DFT results

Q: What does r2SCAN give for Sr₂In₅Sn₄ [C2/m]?
A: The convex hull distance ΔE_hull is 77 meV per atom, the atomization energy per atom is 2.88 eV atom⁻¹, the total density of states (TDOS) at E_F is 0.37 per eV per atom, the band value of the electronic specific heat coefficient is 9.7 mJ/(mol K²), the calculated density is 6.27 g/cc and the formation energy per atom including spin-orbit coupling is -0.282 eV atom⁻¹.